Computed values

Calculations on AlB2-type WB2 with r2SCAN meta-GGA yield a calculated density of 13.00 g/cm^3, an E_coh per atom of 6.83 eV atom⁻¹ and an electronic density of states at the Fermi level N(E_F) of 0.43 per eV per atom. When WB2 (hexagonal) is measured, the density is 12.75 g/cm³.
With HSE06+D3, we obtain for As2Se2S (Pmn21) a net magnetic moment μ of 0.00 μ_B/atom.
Calculations on the strontium palladium arsenide SrPdAs (P63/mmc) with DFT (PBEsol) yield a resistivity ρ at 300 K of 35.5 μΩ-cm.
Calculations on NaU3O8 (P-62m) with r2SCAN+rVV10 yield a calculated density of 8.35 g/cm^3, an energy above the convex hull of competing phases of 38 meV per atom and an E_coh per atom of 6.85 eV atom⁻¹.
With r2SCAN+rVV10, we obtain for the lead bismuth sulfide Pb5Bi2S8 (P-3m1) a calculated density of 7.24 g/cm^3, an energy above the convex hull of competing phases of 16 meV per atom and an E_coh per atom of 3.60 eV atom⁻¹.
Calculations on Sn2S3Se (P21/m) with PBE+D3(BJ) (remark: doubtful) yield a static dielectric constant ε_0 of 16.9.
With r2SCAN meta-GGA, we obtain for GdPtSn (P-62m) a calculated density of 11.84 g/cm^3, an E_coh per atom of 5.46 eV atom⁻¹ and an electronic density of states at the Fermi level N(E_F) of 0.29 per eV per atom.
With DFT (PBEsol), we obtain for B2 PdCu (Pm-3m) (+1% uniaxial strain along [110]) a Fermi velocity averaged over the Fermi surface of 3.668 10⁵ m/s, a direction-averaged Drude plasma frequency of 6.029 eV, a mean ρ_0 × λ over crystal directions of 8.371 10⁻¹⁶ Ω m², a strain-induced change in total energy of 0.549 meV per atom and an axial stress under uniaxial loading (tensile positive) of 1.327 GPa.
With DFT (PBE), we obtain for ScLuIn2O6 (P-3m1) a m_h* (harmonic average over directions) of 1.619 m₀.
Calculations on Ca4P2O (I4/mmm) with r2SCAN+rVV10 yield a calculated minimum direct band gap of 1.82 eV.
Calculations on Mn2Os intermetallic (Pnma) (double counting: fixed, kelvin: 600) with PBEsol+DMFT at 600 K with a fixed double counting, paramagnetic yield a DMFT gap in the paramagnetic phase of 0.0 eV, a largest long-lived local moment along one axis in paramagnetic DMFT of 2.1 Bohr magnetons and a largest instantaneous local magnetic moment along one axis from DMFT of 2.87 Bohr magnetons.
Calculations on ThZn4 intermetallic (I4/mmm) with r2SCAN meta-GGA yield an electrical resistivity due to phonon scattering at 300 K in the direction of highest conductivity, calculated with r²SCAN of 18.92 μΩ-cm, a resistivity anisotropy ρ_max/ρ_min (r2SCAN) of 1.17, a phonon contribution to the resistivity at 77 K (Ziman formula, r2SCAN meta-GGA) of 4.06 μΩ-cm, a temperature coefficient of the phonon-limited resistivity at 300 K in r2SCAN of 0.35 % per K, a Drude transport lifetime τ_tr at T = 300 K of 9.1 fs and a ħω_p (r²SCAN) of 5.19 eV.